r2SCAN meta-GGA run on Ca3AuSi2 [P21/c] finished: conventional cell volume (Z = 4) = 604.6 Å³, volume per atom = 25.19 Å³
r²SCAN+rVV10 run on Cs3RbKI5 [R3m] finished: conventional cell volume (hexagonal axes, 30 atoms) = 1326 Å³
PET-MAD-S 1.6 (machine-learned potential) run on IrGe [P6_3/mmc] finished: conventional cell volume = 64.65 Å³, number of atoms in the cell = 4
GGA-PBEsol run on In2Te3 [P6_1] finished: conventional cell volume = 1058 Å³, number of atoms in the cell = 30, volume per atom = 35.26 Å³
Stillinger-Weber (force field) run on Hg4CdTe5 [I-4m2] finished: conventional cell volume = 675.1 Å³, number of formula units Z = 2
GGA-PBE run on Al2GaN3 [P3m1] finished: conventional cell volume (6 atoms) = 66.12 Å³
SevenNet-0 (machine-learned potential) run on cubic perovskite CaCsCl3 finished: conventional cell volume = 163.4 Å³, number of atoms in the cell = 5, volume per atom = 32.69 Å³
r2SCAN meta-GGA run on Mg2CuO3 [C2/m] finished: conventional cell volume (Z = 2) = 113.3 Å³
PBEsol+D3(BJ) run on cubic CdO2 finished: conventional cell volume = 145.9 Å³, number of atoms in the cell = 12, volume per atom = 12.16 Å³
GGA-PBEsol run on Ni5Co3Ti [Imm2] finished: conventional cell volume (18 atoms) = 193.5 Å³
GGA-PBE run on PbAg2AsI [P3m1] finished: conventional cell volume = 144.3 Å³, number of atoms in the cell = 5, volume per atom = 28.86 Å³
r²SCAN+rVV10 run on IOCl [P2_1/c] finished: conventional cell volume (12 atoms) = 289.0 Å³
GGA-PBEsol run on ScInNa2F6 [Fm-3m] finished: conventional cell volume = 717.7 Å³, number of atoms in the cell = 40, volume per atom = 17.94 Å³
revPBE run on half-Heusler MnNiSb [F-43m] finished: conventional cell volume = 211.0 Å³, number of formula units Z = 4
GGA-PBE run on AlGa5As6 [C222] finished: conventional cell volume = 569.1 Å³, number of formula units Z = 2
DFT-LDA run on Sn3In12Zr5 [I4/m] finished: conventional cell volume (40 atoms) = 846.8 Å³, volume per atom = 21.17 Å³